Ir2Zr5 (C2/c, monoclinic) | r2SCAN | ΔEf -0.6 eV per atom
AuRb2Fr3Sb2 (R-3m, rhombohedral) | r2SCAN+rVV10 | ab-plane effective electron mass 0.19 m₀ | c-axis electron effective mass 0.16 m₀
HfCu3LiS4 (P-43m, cubic) | r2SCAN | energy above hull (E_hull) 50 meV atom⁻¹ | cohesive energy per atom 4.44 eV per atom | calculated density 4.83 g/cm3 | formation energy with SOC -0.945 eV per atom
Sc2Mg3O6 (R3m, rhombohedral) | SevenNet-l3i5 (machine-learned potential) (remark: without LO-TO splitting) | ω_max(Γ) 656 cm⁻¹
wurtz-stannite CdAg2GeS4, Li_Cd | r2SCAN with HSE06 band edges | charge-state transition level (0/−) referenced to the VBM 0.11 eV | charge-state transition level (0/−) under the CBM 1.65 eV
Bi2SnSe4 (R-3m), (0001) surface | r2SCAN+rVV10 | surface ionization potential 5.8 eV
trolleite (Al4P3O15H3) | HSE06 | theoretical E_gap 7.8 eV
Cd2Zn3S4Se (Imm2) | Stillinger-Weber (force field) | average volume per atom 22 Å³/atom